Simulation summary

Ba4NiZn3 in Pmm2 was studied in r²SCAN, where its cell volume per atom equals 35.5 Å³/atom.

Within r²SCAN+rVV10 with HSE06 band edges, a F dopant on a S site in InAsS4 in I-4 (growth conditions most conducive to defect formation) is found to have a ΔEf(q = +1) with the Fermi energy at the VBM of -0.11 eV, a ΔEf(q = 0) with the Fermi energy at the VBM of 1.23 eV and a ΔEf(q = -1) with the Fermi energy at the VBM of 2.71 eV.

Within r²SCAN+rVV10, Y5AsTe4 in I4/mmm is found to have a real dielectric function ε1(633 nm) of 2.4 and an ε2 at 633 nm of 5.8.

Within r²SCAN+U, AcFe3(BO3)4 in R32 is found to have an occupation n_2p per B atom of 1.0, a B 2p-band center vs. VBM (occupied states) of -4.75 eV, an occupation n_2p per O atom of 5.0 and an O 2p-band center vs. VBM (occupied states) of -3.16 eV.

Neutral Cu in an interstitial position in CdZn6S7 in C2 (28 atoms per supercell, pure elements as reference) was studied in LDA (remark: doubtful: it includes the strain energy of another functional's geometry), where its E_form equals 2.66 eV.

Within r²SCAN+rVV10, the (100) surface of BaCo2Ga5 in Immm (6.1 Å film) is found to have a surface energy of 1.28 J/m2.

A two-dimensional crystal of CoSb2F12 in P-1 (2L) was studied in r²SCAN, where its surface IP equals 8.36 eV.

Within r²SCAN, MgHgS2 in P3m1 is found to have a wavenumber of the most intense Raman band of 197 cm^-1, a Raman peak area percent (strongest line) of 41, a Raman efficiency of the strongest peak of 400 ×10⁻⁹ per cm per sr, a differential Raman cross section per unit volume summed over all lines of 990 ×10⁻⁹ per cm per sr and a directionally averaged high-frequency permittivity of 5.72.

Within r²SCAN, the (11-20) surface plane of hexagonal LaPO4 (top layer a half layer of O, then a half layer of O, a half layer of La2P2, a half layer of O, 2 O, a half layer of O and LaP, from the bulk band edges) is found to have a surface electron affinity (EA) of 2.01 eV.

Within r²SCAN, MgMoO4·H2O in P-1 is found to have an absolute value of eQV_zz/h at the molybdenum nucleus of 0.776 MHz and a max. NQR freq. (Mo) of 0.228 MHz.

Pd2Pt6B in Fm-3m was studied in r²SCAN, where its bulk modulus B0 equals 235 GPa.

Within r²SCAN, Sc6Ni16Ge7 in Fm-3m is found to have a bulk modulus B0 of 162 GPa.

Within PET-OMAD-S (machine-learned potential), RuRh3Ga4 in P4/mmm is found to have a ΔHf of -0.64 eV per atom.

Within r²SCAN+U, Ac3FeGa2O9 in P-3m1 is found to have an occupation n_3d per Fe atom of 5.6, a Fe 3d-band center vs. VBM (occupied states) of -5.81 eV, an occupation n_4s per Ga atom of 0.4, a Ga 4s-band center vs. VBM (occupied states) of -6.52 eV, an occupation n_4p per Ga atom of 0.7 and a Ga 4p-band center vs. VBM (occupied states) of -4.35 eV.

Within r²SCAN, Be3WN4 in Pmn21 is found to have a shortest Be–N distance of 1.74 Å and a shortest W–N distance of 1.86 Å.

Within r²SCAN+SOC, YCuZn in P-62m (remark: doubtful: it includes the strain energy of another functional's geometry) is found to have a ΔHf of -0.35 eV per atom.